Simulation summary

- PdTe2 (C2/m): r2SCAN+rVV10 real relative permittivity (n² − k²) at 633 nm -11, imaginary part of the dielectric function at 633 nm 23